We ran DFT-r2SCAN on Ti4UN5 in R-3m, No. 166 and found that its volume of the unit cell (hexagonal axes) is 309.3 Å³, its number of atoms in the cell is 30 and its volume per atom is 10.31 Å³.
When Cu4SSeTe2 in P3m1, No. 156 is calculated with MACE-MPA-0 (machine-learned potential), the volume of the unit cell is 179.3 Å³, the number of formula units Z is 1 and the volume per atom is 22.42 Å³.
When Ta3Pd2 in I4/mmm is calculated with r²SCAN+rVV10, the volume of the unit cell is 165.3 Å³ and the number of formula units Z is 2.
When Cu2Rh3Ba in P6/mmm, No. 191 is calculated with HSEsol, the volume of the unit cell is 100.4 Å³, the number of atoms in the cell is 6 and the volume per atom is 16.73 Å³.